Computed values

When In3Ga2P4As [Imm2] (-1% biaxial strain in the (001) plane) is calculated with DFT (PBEsol), the total energy per atom referenced to zero strain is 1.522 meV/atom and the average in-plane normal stress (+ tensile, − compressive) is -1.041 GPa.
We ran PET-OMat-S (machine-learned potential) on Ni5Co5Fe2 [C2/m, monoclinic] (+1% biaxial strain in the (010) plane) and found that its total energy per atom referenced to zero strain is 1.524 meV/atom and its average in-plane normal stress (+ tensile, − compressive) is 2.133 GPa.
When NiPtHf2Si4 [Pm, monoclinic] (+0.75% biaxial strain in the (001) plane) is calculated with PET-OMat-S (machine-learned potential), the total energy per atom referenced to zero strain is 1.235 meV/atom and the average in-plane normal stress (+ tensile, − compressive) is 1.685 GPa.
When TaAg3SSe3 [R3m, rhombohedral] (-0.75% biaxial strain in the (0001) plane) is calculated with r²SCAN+D3(BJ)-ATM+SOC, the total energy per atom referenced to zero strain is 0.276 meV/atom and the average in-plane normal stress (+ tensile, − compressive) is -0.206 GPa.
When Rh (+2.4% uniaxial strain along [111]) is calculated with PET-MAD-S 1.6 (machine-learned potential), the total energy per atom referenced to zero strain is 9.480 meV/atom and the axial stress under uniaxial loading (tensile positive) is 8.972 GPa.
When In3Pt2 [P-3m1, trigonal] (-2% uniaxial strain along [11-20]) is calculated with DFT (PBEsol) (remark: doubtful), the total energy per atom referenced to zero strain is 2.391 meV/atom.
When TaPt [Cmcm] (-3% biaxial strain in the (010) plane) is calculated with EAM (force field), the total energy per atom referenced to zero strain is 27.49 meV/atom and the average in-plane normal stress (+ tensile, − compressive) is -8.903 GPa.
When InSb (+1% uniaxial strain along [110]) is calculated with DFT (PBEsol), the total energy per atom referenced to zero strain is 0.552 meV/atom and the axial stress under uniaxial loading (tensile positive) is 0.533 GPa.
When chalcopyrite SnZnP2 (+0.8% biaxial strain in the (100) plane) is calculated with r2SCAN meta-GGA, the total energy per atom referenced to zero strain is 1.028 meV/atom and the average in-plane normal stress (+ tensile, − compressive) is 0.899 GPa.
When Ta2O5 [C2/m, monoclinic] (+3% shear strain between [001] and [010]) is calculated with PET-OMat-S (machine-learned potential), the total energy per atom referenced to zero strain is 1.180 meV/atom and the shear stress is 0.711 GPa.
We ran r2SCAN meta-GGA on InRuMg [Amm2, orthorhombic] (-2.4% biaxial strain in the (001) plane) and found that its total energy per atom referenced to zero strain is 14.95 meV/atom and its average in-plane normal stress (+ tensile, − compressive) is -6.079 GPa.
We ran PET-OMAD-S (machine-learned potential) on Cu2NiTi [P21/m, monoclinic] (+0.5% biaxial strain in the (001) plane) and found that its total energy per atom referenced to zero strain is 0.511 meV/atom and its average in-plane normal stress (+ tensile, − compressive) is 1.331 GPa.